First-principles data

ZnGa2SiN4 (Pmn21) was studied in r²SCAN, where its cell volume (16 atoms) equals 173.0 Å³.

Within MACE-MPA-0 (machine-learned potential), BaLaCuS4 (I4mm) is found to have a unit cell volume of 319.9 Å³ and a number of formula units Z of 2.

Within r²SCAN, Na<sub>6</sub>OTe<sub>2</sub> (P-3m1) is found to have a volume of the unit cell of 209.2 Å³ and a number of formula units Z of 1.

Within HSE06, Y<sub>2</sub>Ta<sub>3</sub>S<sub>6</sub> (R32) is found to have a unit-cell volume (hexagonal axes, Z = 3) of 615.3 Å³.

Within r²SCAN+D4, Ag<sub>3</sub>Hf (P4/nmm) is found to have a volume of the conventional unit cell of 146.9 Å³ and a number of formula units Z of 2.

Hf7Co6 (R-3m) was studied in r²SCAN, where its unit cell volume (hexagonal axes, Z = 3) equals 610.9 Å³.

Ga<sub>2</sub>Ni<sub>3</sub>Mg (P6<sub>3</sub>/mmc) was studied in r²SCAN, where its volume of the unit cell (Z = 2) equals 154.8 Å³ and its volume per atom equals 12.90 Å³.

Within PET-OMat-S (machine-learned potential), Ni5Ge (C2/m) is found to have a unit cell volume (Z = 2) of 133.6 Å³.

Within PBE+D3(BJ), α-PbO (P4/nmm) is found to have a volume of the unit cell (4 atoms) of 81.12 Å³.

MnTi2O5 (Cmcm) was studied in HSE06, where its conventional cell volume (Z = 4) equals 374.7 Å³.

Within EAM (force field), Cu<sub>3</sub>Ni<sub>2</sub> (Immm) is found to have a volume of the conventional unit cell of 114.6 Å³ and a number of atoms in the cell of 10.

HfMoSi (Pnma) was studied in SevenNet-l3i5 (machine-learned potential), where its unit cell volume equals 199.9 Å³ and its number of atoms in the cell equals 12.

Ga<sub>3</sub>CuP<sub>2</sub>Te<sub>2</sub> (P-4m2) was studied in r²SCAN, where its unit cell volume (8 atoms) equals 188.5 Å³.

Within SOGGA, zircon-type GdAsO<sub>4</sub> is found to have a volume of the unit cell of 323.6 Å³, a number of atoms in the cell of 24 and a volume per atom of 13.48 Å³.

AlFeLi<sub>2</sub>O<sub>4</sub> (Pc) was studied in r²SCAN+U, where its conventional cell volume equals 169.3 Å³ and its number of atoms in the cell equals 16.

NbTaN<sub>2</sub> (Pmma) was studied in PBEsol, where its unit cell volume equals 83.48 Å³ and its number of formula units Z equals 2.